{"formula": "RuTi2O6", "sg": "P312, no. 149", "xc": "DFT-LDA", "remark": "another spin order may be lower", "magnetic moment per formula unit [μB]": 1.73}
{"formula": "strontium diazenide (SrN2)", "sg": "I4/mmm, no. 139", "xc": "DFT (PBE)", "total magnetic moment per formula unit [μB]": 0.00}
{"formula": "Rb2AgIrBr6", "sg": "Fm-3m, no. 225", "xc": "r2SCAN meta-GGA", "magnetic moment per formula unit [μB]": 0.00}
{"formula": "Pb3ZrTiRuO9", "sg": "Amm2, no. 38", "xc": "DFT (PBEsol)", "remark": "another spin order may be lower", "magnetic moment [μB/formula unit]": 1.86}
{"formula": "LiNi2Se2", "sg": "P-3m1, no. 164", "xc": "r2SCAN meta-GGA", "magnetic moment [μB per formula unit]": 0.00}
{"formula": "VNiSi", "sg": "F-43m, no. 216", "xc": "r2SCAN meta-GGA", "remark": "another spin order may be lower", "magnetic moment [μB/formula unit]": 1.00}
{"formula": "LaZn2PN4", "sg": "I-42m", "xc": "r2SCAN meta-GGA", "magnetic moment [μB per formula unit]": 0.00}
{"formula": "SrCuCrAs2", "sg": "F222, no. 22", "xc": "r2SCAN+rVV10", "remark": "another spin order may be lower", "magnetic moment [μB/formula unit]": 3.0}
{"formula": "SrCaRu2O6", "sg": "I-42m, no. 121", "xc": "r2SCAN meta-GGA", "remark": "another spin order may be lower", "magnetic moment [μB/formula unit]": 4.00}
{"formula": "Co3ZnGa3", "sg": "Pmma, no. 51", "xc": "r2SCAN meta-GGA", "magnetic moment per formula unit [μB]": 0.00}
{"formula": "K2AgNbS4", "sg": "Fddd, no. 70", "xc": "r2SCAN+rVV10", "net moment per formula unit [μB]": 0.00}
{"formula": "LiHoSe2", "sg": "R-3m, no. 166", "xc": "r2SCAN meta-GGA", "remark": "other calculations of this phase find no net moment", "total spin moment [μB per formula unit]": 4.0}
{"formula": "LiAgCl2", "sg": "R-3m, no. 166", "xc": "r2SCAN meta-GGA", "total spin moment [μB per formula unit]": 0.00}
{"formula": "Y3Ni7B2", "sg": "P63/mmc", "xc": "DFT (PBE)", "net magnetic moment [μB per formula unit]": 0.00}
{"formula": "CaFeO2Br", "sg": "C2/m, no. 12", "xc": "r2SCAN+U", "magnetic moment [μB/formula unit]": 0.00}
{"formula": "Sr2ZrVO6", "sg": "P4/mmm, no. 123", "xc": "optB86b-vdW+U", "remark": "another spin order may be lower", "total spin moment per formula unit [μB]": 1.0}
{"formula": "Na2NiSn3", "sg": "P63/mmc, no. 194", "xc": "DFT (PBE)", "magnetic moment [μB per formula unit]": 0.00}
{"formula": "KNiAu3C6N6", "sg": "P312, no. 149", "xc": "r2SCAN+rVV10", "total spin moment [μB/formula unit]": 1.98}
{"formula": "NbSe2Br2", "sg": "P-1, no. 2", "xc": "r2SCAN+rVV10", "total spin moment [μB per formula unit]": 0.00}
{"formula": "lithium hexafluoroaluminate (Li3AlF6)", "sg": "Pm-3n, no. 223", "xc": "r2SCAN0", "magnetic moment per formula unit [μB]": 0.00}
{"formula": "Cd3Te2Se", "sg": "Imm2, no. 44", "xc": "r2SCAN+rVV10", "magnetic moment per formula unit [μB]": 0.00}
{"formula": "La2CoTiO6", "sg": "P4/mmm, no. 123", "xc": "DFT (PBEsol)", "remark": "doubtful; another spin order may be lower", "magnetic moment [μB per formula unit]": 0.61}
{"formula": "rhombohedral double perovskite Ba2BiTaO6", "xc": "HSE06 hybrid DFT", "net moment per formula unit [μB]": 0.00}
{"formula": "Ni2RuGe", "sg": "Fm-3m, no. 225", "xc": "AM05", "remark": "doubtful", "magnetic moment [μB/formula unit]": 0.00}
{"formula": "FeCr2O7", "sg": "P1, no. 1", "xc": "r2SCAN+U", "magnetic moment [μB per formula unit]": 4.0}
{"formula": "Ra3SnO", "sg": "Pm-3m, no. 221", "xc": "r2SCAN+rVV10", "total magnetic moment [μB/formula unit]": 0.00}
{"formula": "Ti9C2N4", "sg": "P-3c1, no. 165", "xc": "r2SCAN meta-GGA", "magnetic moment [μB/formula unit]": 0.00}
{"formula": "Cu2Ge3O8", "sg": "C2/m, no. 12", "xc": "PBEsol+U", "remark": "not the ground state", "total spin moment [μB/formula unit]": 2.00}
{"formula": "Mg3Tl", "sg": "I4/mmm, no. 139", "xc": "r2SCAN meta-GGA", "magnetic moment [μB/formula unit]": 0.00}
{"formula": "FeSCl", "sg": "C2/m, no. 12", "xc": "rev-vdW-DF2", "remark": "another spin order may be lower", "total magnetic moment per formula unit [μB]": 1.06}
{"formula": "V2TiMoO8", "sg": "Cmm2, no. 35", "xc": "DFT (PBEsol)", "remark": "another spin order may be lower", "magnetic moment per formula unit [μB]": 3.21}
{"formula": "Fe3Ni3Al2Si12", "sg": "Imm2, no. 44", "xc": "r2SCAN meta-GGA", "total moment μ_tot [μB per formula unit]": 0.00}